{"compound": "IrSiO4", "space_group": "P1", "method": "DFT-r2SCAN", "average volume per atom [Å³ per atom]": 11.7}
{"compound": "Sr2ZnIn3", "space_group": "Cm", "method": "DFT-r2SCAN", "magnetization M [μB per atom]": 0.00}
{"compound": "ZrNb2N", "space_group": "P4/nmm", "method": "DFT-r2SCAN", "interband contribution to ε2 at 0.5 eV": 82, "interband contribution to ε2 at 0.75 eV": 53, "interband contribution to ε2 at 1 eV": 53, "interband contribution to ε2 at 1.25 eV": 48, "interband contribution to ε2 at 1.5 eV": 28, "interband contribution to ε2 at 2 eV": 18}
{"compound": "CoRh3Zn2", "space_group": "P4/mmm", "method": "DFT-r2SCAN", "electric field gradient Vzz at Co [×10²¹ V/m²]": -0.15, "ηQ(Co)": 0.00, "unsigned quadrupole coupling constant (QCC) of Co [MHz]": 1.56, "highest-frequency Co NQR line [MHz]": 0.334, "electric field gradient Vzz at Zn [×10²¹ V/m²]": -0.25, "ηQ(Zn)": 0.00}
{"compound": "ordered LaSb0.8P0.2", "space_group": "I4/mmm", "method": "DFT-HSE06", "calculated Eg (with SOC) [eV]": 0.00}
{"compound": "LaTa4O12", "space_group": "Im-3m", "method": "DFT-r2SCAN", "remark": "the magnetic order is undecided", "site magnetic moment (max.) [μB]": 0.09, "volume magnetization μ0M [T]": 0.05, "magnitude of the spin polarisation P at the Fermi energy [%]": 74, "FM stabilisation energy against the most favourable competing order [meV per magnetic atom]": 3}
{"compound": "hexachlorobenzene", "space_group": "P2_1/c", "system": "ε_biax = -0.5% in the (100) plane", "method": "r²SCAN+D3(BJ)-ATM", "me* [m₀]": 0.81}
{"compound": "Sr4GeTeBr2", "space_group": "P2/m", "method": "r²SCAN+rVV10", "Sr–Ge nearest-neighbor distance [angstrom]": 3.01, "Sr–Te nearest-neighbor distance [angstrom]": 3.26, "Sr–Br nearest-neighbor distance [angstrom]": 3.28}
{"compound": "PrAgSb2 (101) surface", "space_group": "P4/nmm", "system": "t_film = 4.0 Å", "method": "DFT-PBEsol", "calculated Eg [eV]": 0.00}
{"compound": "PdPt2Zn8", "space_group": "Immm", "method": "DFT-r2SCAN", "average volume per atom [Å³ per atom]": 14.6}
{"compound": "Ca4Ag2AuIn", "space_group": "R-3m", "method": "DFT-r2SCAN", "CIE L*": 75, "color coordinate a*": 20, "b* (CIELAB color)": 10, "C* value in CIELAB color space": 22}
{"compound": "Mg2SnS4", "space_group": "Pnma", "system": "Sn on Mg's site, site 4a at 0 0 0", "method": "r²SCAN with HSE06 band edges", "remark": "further charges may be stable", "ZPL of the conduction-band-to-defect transition (initial charge state +2) [eV]": 1.71, "E_rel (e⁻ capture at q = +2) [eV]": 0.52, "average phonon energy for electron capture in charge state +2 [meV]": 35, "Huang–Rhys factor S (lower bound, electron capture, q = +2)": 15.1, "classical energy barrier to non-radiative electron capture by the defect in charge state +2 [eV]": 0.68, "luminescence band maximum for radiative capture of an electron by the defect with charge +2 [eV]": 1.19}